| compound | symmetry | theory | average interband ε₂ between 800 and 2500 nm |
|---|---|---|---|
| TaVMn2 | Pmma | DFT (r2SCAN) | 33 |
| LaMgInBi3 | P2_1/m, monoclinic | r2SCAN+rVV10 | 16 |
| La4RuSn2 | C2/m, monoclinic | DFT (r2SCAN) | 27 |
| Sc4MoSi3 | I4/mcm, tetragonal | DFT (r2SCAN) | 29 |
| CaY3Rh4 | P4/mmm, tetragonal | DFT (r2SCAN) | 29 |
| Nb3AuGa2 | Cmmm, orthorhombic | DFT (r2SCAN) | 33 |
| Ni2PdSe4 | Fd-3m | DFT (r2SCAN) | 38 |
| NiPt3 | I4/mmm | DFT (r2SCAN) | 59 |
| Ti3Pd2Al2 | R-3m | DFT (r2SCAN) | 38 |
| HfZrBiAs | P6_3mc, hexagonal | DFT (r2SCAN) | 34 |
| Sc4Ni2IrCu | R-3m, rhombohedral | DFT (r2SCAN) | 31 |
| Ta5Cr4Rh | P4/mmm, tetragonal | DFT (r2SCAN) | 44 |
| Sr2Ga3Si2 | C2/m, monoclinic | DFT (r2SCAN) | 20 |
| Ca3Ga8 | Immm | DFT (r2SCAN) | 23 |
| ZrGeAs | Pnma, orthorhombic | DFT (r2SCAN) | 20 |
| Sc2Pt4InSi | Amm2, orthorhombic | DFT (r2SCAN) | 25 |
| Rh4Ge3Sb | Pm, monoclinic | DFT (r2SCAN) | 12 |
| Y6ON5 | C2/m | DFT (r2SCAN) | 0.27 |
| La2MgAu3Al4 | P-4m2, tetragonal | DFT (r2SCAN) | 26 |
| CaCo2GeC | Cmcm, orthorhombic | DFT (r2SCAN) | 24 |
| Pt9Zn2In | P4/mmm, tetragonal | DFT (r2SCAN) | 31 |
| Y2CoRu3Si4 | P-4m2, tetragonal | DFT (r2SCAN) | 23 |
| SrPd3Al2 | Cmcm | DFT (r2SCAN) | 41 |
| LiCuAu2 | P4/mmm, tetragonal | DFT (r2SCAN) | 39 |
| La2YIn9 | P4/mmm, tetragonal | DFT (r2SCAN) | 39 |
| Rh2GeP | P2_1/c, monoclinic | DFT (r2SCAN) | 14 |
| Ba2Zn4InGe3 | P-4m2, tetragonal | DFT (r2SCAN) | 20 |
| ScHf2AuN | P4/mmm, tetragonal | DFT (r2SCAN) | 14 |
| TiVGeC | P6_3mc, hexagonal | DFT (r2SCAN) | 33 |
| Ba2NiSn6 | P-3m1, trigonal | DFT (r2SCAN) | 35 |
| ThRhGa | P-62m, hexagonal | DFT (r2SCAN) | 42 |
| Sc4GaAsSe2 | P2/m, monoclinic | DFT (r2SCAN) | 22 |